{"formula": "Fe₂PtPd", "sg": "Cmmm", "xc": "PBEsol", "cell volume (8 atoms) [Å³]": 106.3, "volume per atom [Å³]": 13.29}
{"formula": "V₂O₅", "sg": "P2₁2₁2₁", "xc": "r2SCAN+U", "unit cell volume (28 atoms) [Å³]": 407.4, "volume per atom [Å³]": 14.55}
{"formula": "Mg₃HgTeSe₃", "sg": "Ima2", "xc": "HSE06", "volume of the conventional unit cell [Å³]": 918.1, "number of formula units Z": 4}
{"formula": "Al2S3", "sg": "Imm2", "xc": "r2SCAN", "unit cell volume (Z = 2) [Å³]": 219.3}
{"formula": "NaAu₃Al₄", "sg": "P4/mmm", "xc": "r2SCAN", "unit cell volume (8 atoms) [Å³]": 154.8}
{"formula": "Ge2MoO7", "sg": "P21", "xc": "r2SCAN+rVV10", "volume of the conventional unit cell (40 atoms) [Å³]": 405.6}
{"formula": "BeCd₃Te₄", "sg": "P4̄3m", "xc": "PBEsol", "conventional cell volume [Å³]": 245.6, "number of formula units Z": 1}
{"formula": "FrAuO₂", "sg": "Cmcm", "xc": "r2SCANh", "cell volume V [Å³]": 412.5, "number of formula units Z": 4}